(111) Ag₂CdSiTeS₃ surface (space group Cm); HSE06, as a correction to r2SCAN+rVV10 (remark: a learned potential puts a cut that couldn't be used 0.06 J/m² lower); E_vac − E_VBM (HSE06) 5.77 eV; EA (HSE06, most stable surface) 4.26 eV